## rubidium cadmium chloride Rb₂Cd₃Cl₈ [#12]
r2SCAN+rVV10 results
ΔE_hull: 34 meV per atom
cohesive energy: 2.95 eV/atom
calculated density: 3.36 g cm⁻³

## B₃BiF₁₂ [#176], silicon substitutional on boron (Si_B), at the chemical potential limit most favorable to the defect
r2SCAN with HSE06 band edges results
remark: further charges may be stable
formation energy in the +1 charge state with the Fermi level at the valence band maximum: -4.16 eV

## intermetallic ScTiAg₄Al₂ [#123]
r²SCAN results
remark: metallic, and in good metals electrons carry most of the heat
electronic thermal conductivity LσT at 300 K (Wiedemann–Franz): 37 W/(m K)
B/G ratio: 3.30
longitudinal sound velocity: 4.79 km s⁻¹
transverse sound velocity: 2.22 km s⁻¹
average sound velocity: 2.51 km s⁻¹
T_Debye: 290 K
minimum lattice thermal conductivity: 0.78 W/(m K)

## sodium barium arsenide Na₄BaAs₂ [#166], under biaxial strain of +3% in the (10-10) plane
HSE06 results
c-axis length: 26.98 angstrom
calculated density: 3.186 g cm⁻³
mean NN distance: 3.031 angstrom
shortest Ba–X distance (X in the first shell): 3.524 angstrom
longest Ba bond length in the first coordination shell: 3.738 angstrom
strain component in the direction normal to (10-10): -1.497 %

## Mn2CrO6 [P42/mnm]
r2SCAN+U results
magnetic moment per atom: 0.0 Bohr magnetons per atom

## La3PS6 [Cmc21]
HSE06 results
calculated band gap Eg: 2.7 eV

## La₃S₃Se [#148]
r2SCAN+rVV10 results
first-neighbor distance r(La–S): 2.88 angstrom
first-neighbor distance r(La–Se): 3.07 angstrom

## lithium silver telluride LiAgTe [#216]
HSE06 results
calculated minimum vertical gap between the valence and conduction bands: 1.65 eV

## calcium nickel platinum germanide Ca₂Ni₄PtGe₃ [#115]
r²SCAN results
intraband plasma frequency: 4.58 eV
rms Fermi velocity ⟨v_F²⟩^(1/2): 4.15 ×10⁵ m/s
product of electrical resistivity ρ and carrier mean free path λ: 10.1 ×10⁻¹⁶ Ω m²
lowest Drude plasma frequency: 3.22 eV
maximum Drude plasma frequency: 5.12 eV
best-axis ρλ: 8.33 ×10⁻¹⁶ Ω m²

## manganese chromium tin oxide MnCrSnO₆ [#102], T = 300 K
r2SCAN+U results
50% thermal conductivity accumulation frequency at 100 nm grain size: 122 cm^-1
90% thermal conductivity accumulation frequency at 100 nm grain size: 290 cm^-1

## ordered Sc₀.₅In₀.₅N [#65], (1+1) SL
PET-OMat-S (machine-learned potential) results
mean atomic volume: 16 A^3/atom

## α-iron disilicide
r²SCAN results
formation energy per atom: -0.2 eV/atom
expt.: formation enthalpy -77.8 kJ/mol, or -0.269 eV/atom (tetragonal)

## GaO [Imm2], at 600 K
r²SCAN results
a-axis lattice thermal conductivity: 18 W/(m K)
b-axis lattice thermal conductivity: 9.9 W/(m K)
phonon thermal conductivity parallel to c: 14 W/(m K)

## Ag₂S₃Si [#14], CB electrons
r2SCAN + spin-orbit coupling results
thermopower at 900 K for a doping level of 1e+18 cm⁻³: -476 μV K⁻¹
thermopower at 900 K for a doping level of 1e+19 cm⁻³: -282 μV K⁻¹
thermopower at 900 K for a doping level of 1e+20 cm⁻³: -120 μV K⁻¹

## hexagonal Ga2S3 [P61]
r²SCAN results
static dielectric constant: 9
expt.: Ga2S3 (γ, F-43m): static permittivity 7.5 (298 K, infrared reflectivity)

## In7PAs6 [R3m], at 8 GPa
r2SCAN+D3(BJ)-ATM results
mean atomic volume: 25 A^3/atom

## Ba₃CS [#2], compare: mixture
LDA results
volume V calculated within the local density approximation (LDA): 35.94 A^3/atom
LDA-calculated formation enthalpy ΔHf at 0 K: -0.820 eV/atom
maximum local magnetic moment (LDA): 0.00 μB

## intermetallic SrCu₃Ga [#74]
r²SCAN results
first-neighbor distance r(Cu–Ga): 2.43 angstrom
nearest-neighbour Cu–Cu distance: 2.44 angstrom
first-neighbor distance r(Sr–Cu): 3.13 angstrom

## ZrCr5P3 [P21/m], (100) surface, ending in Cr over P
r²SCAN results
half the trace of the surface stress tensor (tensile positive): 0.8 N/m

## trigonal germanium dioxide (10-11) covered by hexagonal nickel arsenide (10-10)
r2SCAN+rVV10 results
d_min (film–substrate): 1.83 angstrom

## BiSnSbO6 [P312], N on O's site, in the growth that favours it most
r2SCAN with HSE06 band edges results
formation energy in the 0 charge state with the Fermi level at the valence band maximum: 3.33 eV
formation energy in the -1 charge state with the Fermi level at the valence band maximum: 4.53 eV

## tin tantalum sulfide SnTa₃S₈ [#186]
r²SCAN results
electronic density of states N(EF) with SO coupling: 0.35 per eV per atom

## intermetallic Zr₄PdPt₃ [#6]
r²SCAN results
intraband plasma frequency: 3.13 eV
rms Fermi velocity ⟨v_F²⟩^(1/2): 3.34 ×10⁵ m/s
product of electrical resistivity ρ and carrier mean free path λ: 17.8 ×10⁻¹⁶ Ω m²
lowest Drude plasma frequency: 2.64 eV
maximum Drude plasma frequency: 3.47 eV
best-axis ρλ: 14.7 ×10⁻¹⁶ Ω m²

## ScIn2SiS2 [C2/c], at 1 GPa
GGA-PBEsol results
mean atomic volume: 21 A^3/atom

## barium manganese molybdenum oxide Ba₂MnMoO₆ [#225]
GGA-PBEsol results
calculated band gap Eg: 0.0 eV

## KLaBaF6 [P3]
PET-MAD-S 1.6 (machine-learned potential) results
remark: doubtful
mean atomic volume: 16 A^3/atom

## Ba3Ga4O9 [P-1]
r²SCAN results
ΔE_hull: 0.0 meV per atom
cohesive energy: 5.22 eV/atom
calculated density: 5.17 g cm⁻³

## Gd3CuAl3Ge2 [P-62m], 155Gd Mössbauer spectrum
r²SCAN results
δ(Gd) relative to the SmPd₃ source: 0.46 mm/s

## cubic iridium(100) covered by monoclinic zirconia(110)
r2SCAN+rVV10 results
remark: this method missed its lab check
total (electronic + ionic) dielectric constant of the film's bulk phase along the interface normal: 21.6
bulk high-frequency dielectric constant of the film material along the film normal: 5.01

## hafnium gold antimonide Hf₂AuSb₃ [#115]
HSE06 results
calculated band gap Eg: 0.0 eV

## NiAs-type PtSn [#194]
HSE06+D3 results
a-axis length: 4.064 angstrom
c-axis length: 5.410 angstrom
expt.: a = 4.111, c = 5.446 Å (niggliite)

## Ru3ZnSi2 [P4/mmm], at 3 GPa
LDA results
calculated band gap Eg: 0.0 eV